Calculated properties

trigonal SiBiP (space group P3m1, no. 156)
functional: r2SCAN+rVV10
basal spacing of the crystal: 7.15 Å
closest interlayer contact distance: 3.94 Å